Calculated properties

Crystal, Symmetry, Functional, E_form [eV per atom]
Ra2EuB6O12, R-3, DFT (r2SCAN), -2.87